barium niobium vanadium oxide (BaNb2V2O11) [R-3m], (01-12) facet, outermost layer a half-occupied layer of O, subsurface O, from the bulk band edges / hybrid DFT (HSE06) / valence band maximum below the vacuum level 9.86 eV
InP(110) (F-43m) on an Al2O3(100) (C2/m) substrate / r²SCAN+rVV10 / work of separation W_sep 0.34 J m-2 / minimum interfacial distance 2.74 Å / interface dipole -0.04 eV
scolecite (CaAl2Si3O10·3H2O) / DFT (r2SCAN) / E_f -2.43 eV per atom [observed: formation enthalpy = -6049 kJ/mol for CaAl2Si3O10(H2O)3, or -2.5077 eV/atom (scolecite, 298.15 K)]
NaCd2Zn2As3 [R-3m] / DFT (r2SCAN) / pressure derivative of the band gap 90.3 meV/GPa / calculated change in band gap per unit volumetric strain -3.79 eV / calculated direct band gap deformation potential ∂Eg,dir/∂ln V -3.79 eV / incompressibility K 41.9 GPa
Na3Pu3SnS8 [R-3m] / DFT (r2SCAN) / electronic density of states at the Fermi level N(EF) 0.28 per eV per atom
Tb5Mg24 [I-43m] / DFT (r2SCAN) / elastic stiffness constant C11 81.5 GPa / elastic stiffness constant C12 21.4 GPa / elastic stiffness constant C44 20.1 GPa
lutetium tungsten oxide (Lu6WO12) [R-3], electrons / HSE06 + SOC (remark: The electrons are so heavy that they may hop rather than move in bands, which the calculation assumes) / S at carrier concentration 1e+18 cm⁻³ and T = 900 K -788 μV K⁻¹ / S at carrier concentration 1e+19 cm⁻³ and T = 900 K -589 μV K⁻¹ / S at carrier concentration 1e+20 cm⁻³ and T = 900 K -391 μV K⁻¹ / S at carrier concentration 1e+21 cm⁻³ and T = 900 K -188 μV K⁻¹
anatase TiO2 [I41/amd], interstitial Pt / hybrid DFT (HSE06) / no-phonon line energy for electron trapping by the defect in charge state +5 3.42 eV / dFC (electron capture, initial charge state +5) 0.83 eV / mean energy of the phonons coupled to electron capture by a center of charge +5 79 meV / lower bound on the electron–phonon coupling strength (Huang–Rhys S) for electron capture at defect charge +5 10.5 / configuration-coordinate crossing-point barrier for electron capture by the +5 charge state 2.02 eV / luminescence band maximum for radiative capture of an electron by the defect with charge +5 2.59 eV